Formula	Space group	Method	NLO coefficient d_powder [pm/V]	Largest nonlinear optical coefficient d with fundamental and second harmonic polarised in the same direction [pm/V]	Miller's ratio [pm/V]
CdZnTe2	R3m	r2SCAN	52.6	85.3	0.172
Pb3Ga3Ge2SbO14	P321	r2SCAN	2.89	4.19	0.096